GaPtMgCa in Amm2, no. 38 was studied in DFT (r2SCAN), where its energy width ΔE of the hyperbolic window equals 0.00 eV and its average interband ε₂ between 800 and 2500 nm equals 46.